Hg1 S3 Se2 Zn4 (space group Imm2) by Stillinger-Weber (force field) → unit cell volume 441.5 Å³, number of formula units Z 2
SbTaSe4 (space group Cm) by PBE+D3(BJ) → unit cell volume (Z = 2) 290.0 Å³, volume per atom 24.17 Å³
Au1 Ge2 Mg1 Sr1 (space group I$\bar{4}$m2) by PBEsol → unit cell volume 212.3 Å³, number of atoms in the cell 10, volume per atom 21.23 Å³
Ge1 Ni6 Sb1 (space group P4/mmm) by r2SCAN → cell volume V (Z = 1) 94.32 Å³, volume per atom 11.79 Å³
Cr1 Mo1 Nb1 (space group Imma) by OFR2 → volume of the unit cell (Z = 4) 182.4 Å³, volume per atom 15.20 Å³
Nb1 Se4 Ti1 (space group Cmmm) by MACE-MPA-0 (machine-learned potential) → unit cell volume (Z = 2) 283.7 Å³
Ag4Al5 (space group P-1) by MACE-MPA-0 (machine-learned potential) → conventional cell volume (9 atoms) 149.8 Å³
Ca2 Cu1 Ga7 (space group P$\bar{4}$m2) by r2SCAN → unit cell volume (10 atoms) 189.3 Å³
Ba2AgCu2 (space group R-3m) by PBEsol → unit-cell volume (hexagonal axes) 481.3 Å³, number of atoms in the cell 15, volume per atom 32.08 Å³
Ni by PBEsol → conventional cell volume 41.52 Å³, number of atoms in the cell 4
H1 N2 Ti3 (space group Immm) by r2SCAN → unit-cell volume 112.8 Å³, number of formula units Z 2, volume per atom 9.400 Å³
Ba3SrTaNbSe9 (space group P3m1) by MACE-MPA-0 (machine-learned potential) → unit cell volume 478.3 Å³, number of formula units Z 1